{"formula": "Pd8SnGe2", "sg": "Immm", "case": "119Sn Mössbauer effect", "xc": "r²SCAN", "δ(Sn) relative to CaSnO3 or SnO2 [mm/s]": 1.49, "quadrupole splitting (QS) at the Sn site [mm/s]": 0.34, "Sn-site Vzz [×10²¹ V/m²]": -3.73, "asymmetry parameter η of the Sn EFG tensor": 0.75}
{"formula": "TiMoSn4", "sg": "I4/mcm", "case": "119Sn Mössbauer spectrum", "xc": "r²SCAN", "δ(Sn) relative to CaSnO3 or SnO2 [mm/s]": 2.00, "quadrupole splitting (QS) at the Sn site [mm/s]": 1.50, "Sn-site Vzz [×10²¹ V/m²]": -17.8, "asymmetry parameter η of the Sn EFG tensor": 0.32}